First-principles data

| Crystal | Space group | Case | Functional | Remark | Surface energy [J/m^2] |
|---|---|---|---|---|---|
| Sc<sub>2</sub>NiIr<sub>5</sub>B<sub>2</sub>(101) surface | P4/mbm, No. 127 | NSP calculation | DFT (r2SCAN) | - | 2.50 |
| GdHg5 | Cmmm | (131) surface | DFT (r2SCAN) | - | 0.52 |
| FeGe<sub>2</sub>(001) surface | C2/m, No. 12 | Ge termination above Fe | DFT (r2SCAN) | - | 1.21 |
| Co<sub>2</sub>Ni(110) surface | I4/mmm, No. 139 | film thickness 5.2 Å | DFT (r2SCAN) | doubtful: it includes the strain energy of another functional's geometry | 2.45 |
| Ba<sub>4</sub>PdAs<sub>2</sub>(100) surface | I-42d, No. 122 | - | r2SCAN+rVV10 | - | 0.64 |
| Sc<sub>2</sub>TaS<sub>6</sub>(133) surface | P-31m, No. 162 | - | r2SCAN+D4 | - | 0.28 |
| Au<sub>8</sub>SnS<sub>6</sub>(011) surface | Pna2<sub>1</sub>, No. 33 | - | DFT (r2SCAN) | may be polar | 0.30 |
| FeCo<sub>2</sub>B(201) surface | Pnma, No. 62 | - | DFT (r2SCAN) | - | 2.63 |